Computed values

- GdFe3Be2 (P6/mmm): r²SCAN net moment 1.25 μB/formula unit
- SrCu2Si2 (I4/mmm): r²SCAN net moment 0.00 μB/formula unit
- LiMnSb (P4/nmm): r2SCANh net moment 0.00 μB/formula unit
- Sr4Th3UN8 (R-3m): r²SCAN net moment 1.26 μB/formula unit
- BaCoTi2O6 (Pmmm): r2SCAN+U net moment 0.00 μB/formula unit
- Sr2Mg3In (P63/mmc): r²SCAN net moment 0.00 μB/formula unit
- CsCeCdSe3 (Cmcm): HSEsol (remark: in its own antiferromagnetic order) net moment 0.00 μB/formula unit
- Ti2Pt3Ag (Pmma): r²SCAN net moment 0.00 μB/formula unit